Calculated properties

According to r2SCAN meta-GGA, As1 Ce1 Ge1 O6 (#149) has a unit cell volume (Z = 1) of 109.0 Å³.
At the CHGNet 0.3.0 (machine-learned potential) level, Cu2 Mg1 Se4 Si1 (#31) shows a volume of the unit cell (Z = 2) of 360.5 Å³.
According to DFT (PBE), Ge3 Si3 Ta10 (#42) has a cell volume (64 atoms) of 1053 Å³ and a volume per atom of 16.45 Å³.
According to PET-OMAD-S (machine-learned potential), Al3 In1 N6 Sc2 (#1) has a unit-cell volume of 148.8 Å³, a number of atoms in the cell of 12 and a volume per atom of 12.40 Å³.
At the r2SCAN meta-GGA level, TlBiFe4O9 (Pmc21) shows a unit cell volume (Z = 2) of 398.1 Å³.
At the DFT-LDA level, Cu2TlAlS4 (I-42m) shows a cell volume V (Z = 2) of 312.4 Å³.
At the r2SCAN meta-GGA level, Ba1 Pt1 Se3 (#194) shows a unit cell volume (10 atoms) of 270.0 Å³.
At the r2SCAN meta-GGA level, Al2 N1 P1 Sr4 (#38) shows a unit cell volume of 469.8 Å³ and a number of formula units Z of 2.
At the EAM (force field) level, Pd (Fm-3m) shows a conventional cell volume of 58.88 Å³ and a number of atoms in the cell of 4.
According to r2SCAN meta-GGA, Ce1 Lu1 Np2 O6 (#1) has a volume of the conventional unit cell (Z = 1) of 148.6 Å³.
According to r2SCAN meta-GGA, Nb1 P2 Ta1 (#187) has a volume of the unit cell of 63.59 Å³ and a number of atoms in the cell of 4.
At the DFT (PBEsol) level, Cd5Sn3 (P4/mmm) shows a unit cell volume (Z = 1) of 186.7 Å³.
At the r²SCAN+D3(BJ) level, NbMo3Se5Te3 (P3m1) shows a unit-cell volume (Z = 1) of 271.7 Å³.
According to r2SCAN meta-GGA, P1 Rh1 Se1 (#198) has a conventional cell volume (Z = 4) of 197.8 Å³.
At the DFT (PBEsol) level, Al1 Si1 Ti2 (#123) shows a volume of the unit cell of 58.90 Å³, a number of atoms in the cell of 4 and a volume per atom of 14.73 Å³.
According to r²SCAN+U, Ba2 Cu1 O6 U1 (#87) has a unit-cell volume of 297.6 Å³ and a number of atoms in the cell of 20.
At the r²SCAN+rVV10 level, carbon diselenide (#60) shows a conventional cell volume (12 atoms) of 348.5 Å³.
According to r²SCAN+rVV10, Ru2Se3S (P21) has a unit cell volume of 202.4 Å³ and a number of formula units Z of 2.
At the r²SCAN+rVV10 level, Be1 Cd2 S1 Se2 (#156) shows a unit cell volume (6 atoms) of 139.9 Å³ and a volume per atom of 23.32 Å³.
According to HSE06 hybrid DFT, Hf2 Pd1 (#139) has a unit cell volume of 116.9 Å³, a number of atoms in the cell of 6 and a volume per atom of 19.49 Å³.
According to r2SCAN meta-GGA, Ir1 Ru3 Y2 (#166) has a volume of the conventional unit cell (hexagonal axes, Z = 3) of 318.4 Å³.
According to r2SCAN meta-GGA, C2 Ge1 Sc3 (#194) has a cell volume V of 186.6 Å³, a number of atoms in the cell of 12 and a volume per atom of 15.55 Å³.
At the r2SCAN meta-GGA level, Ir1 Rh3 (#123) shows a cell volume V of 55.35 Å³ and a number of atoms in the cell of 4.
According to r2SCAN meta-GGA, Co4 Ga2 Mg1 Ta1 (#123) has a conventional cell volume of 100.0 Å³, a number of formula units Z of 1 and a volume per atom of 12.51 Å³.